Simulation summary

At the r2SCAN+rVV10 level, rhombohedral Ba8Bi3SbBr4 (space group R-3m, No. 166) shows an electric field gradient Vzz at Bi of 14.0 ×10²¹ V/m², an electric field gradient asymmetry η at the bismuth nucleus of 0.04, a magnitude of the Bi quadrupole coupling constant of 143 MHz, a highest NQR transition frequency for Bi of 23.9 MHz, an electric field gradient Vzz at Sb of 6.24 ×10²¹ V/m² and an electric field gradient asymmetry η at the antimony nucleus of 0.00. At the HSE06 hybrid DFT level, rhombohedral GeSb2Se4 (space group R-3m, No. 166) (at a pressure of 1.5 GPa) shows a calculated bandgap energy of 0.21 eV. According to r2SCAN+rVV10, CsYTeSe (space group R3m) has an electric field gradient Vzz at Cs of -13.3 ×10²¹ V/m², an electric field gradient asymmetry η at the cesium nucleus of 0.00, a magnitude of the Cs quadrupole coupling constant of 1.11 MHz, a highest NQR transition frequency for Cs of 0.237 MHz, an electric field gradient Vzz at Y of 1.03 ×10²¹ V/m² and an electric field gradient asymmetry η at the yttrium nucleus of 0.00. According to r2SCAN meta-GGA, monoclinic KTlOs2O8 (space group C2/m, No. 12) has a calculated direct gap Eg^dir of 0.51 eV and a bandgap calculated with spin–orbit coupling (SOC) of 0.47 eV. At the HSE06+D3 level, rhombohedral aluminum monoselenide (AlSe) (space group R-3m, No. 166) shows a mean atomic volume of 24.0 A^3/atom. At the r2SCAN meta-GGA level, monoclinic Y6C2O3N (space group C2/m, No. 12) shows a mean Bader charge on yttrium atoms of 1.87 e, a mean Bader charge on carbon atoms of -2.30 e, a mean Bader charge on oxygen atoms of -1.54 e and a mean Bader charge on nitrogen atoms of -2.00 e. At the PET-OMat-S (machine-learned potential) level, hexagonal Mg3La3Pt2Zn (space group P-62m, No. 189) shows an E_f of -0.69 eV/atom. According to r2SCAN meta-GGA, triclinic Ac2BiIrO8 (space group P-1, No. 2) has a total magnetic moment per atom of 0.00 Bohr magnetons per atom.